Task: estimate the r2SCAN meta-GGA result for hexagonal ScWC2 (P63/mmc, no. 194).
Answer: DOS at EF with SOC 0.72 per eV per atom and cohesive energy per atom with spin-orbit coupling (SOC) 7.15 eV atom⁻¹

Q: What does DFT (PBEsol) give for rhombohedral cobalt(II) carbonate (R-3c, no. 167)?
A: The heat of formation is -1.13 eV atom⁻¹.
Experiment gives it a formation enthalpy of -713 kJ/mol, or -1.478 eV/atom (298 K).

Task: estimate the r2SCAN meta-GGA result for orthorhombic Pd3Ga2Al8 (Cmmm, no. 65).
Answer: heat of formation -0.40 eV atom⁻¹

Task: estimate the r2SCAN+rVV10 result for monoclinic Tl2UPu2S6 (C2/m, no. 12).
Answer: electric field gradient (EFG) Vzz at thallium nuclei -6.08 ×10²¹ V/m² and EFG asymmetry parameter η at the Tl site 0.10

Task: estimate the r2SCAN + SOC result for orthorhombic Ni2Ir (Immm, no. 71).
Answer: magnetocrystalline anisotropy K 17.4 MJ/m³, magnetic anisotropy energy (MAE) 1.3 meV per magnetic atom, magnetocrystalline anisotropy field μ₀H_A 56 T, hardness parameter κ 6.01, upper bound on (BH)_max 120 kJ/m³ and spin-only saturation magnetization μ₀M_s 0.78 T

Task: estimate the r2SCAN+U with independent particles and r2SCAN+U's gap result for triclinic K2Cu3Ge5O14 (P-1, no. 2).
Answer: independent-particle electronic dielectric constant 3.42 and α at λ = 589 nm 0.00 per μm

Task: estimate the r2SCAN meta-GGA result for orthorhombic Sr2Ca5Sn3N2 (Cmmm, no. 65).
Answer: real part of the dielectric function at 633 nm 11 and dielectric loss factor ε″ at 633 nm wavelength 13

Q: What does a dielectric-dependent hybrid + SOC give for the SrZrO3/BaSnxGe1−xO3 (x = 0.75) interface, strained to SrZrO3 (001)?
A: The valence band lineup (SrZrO3 measured from BaSn0.75Ge0.25O3) is -0.225 eV, the calculated energy gap of SrZrO3 is 5.925 eV and the calculated energy gap of BaSn0.75Ge0.25O3 is 2.372 eV.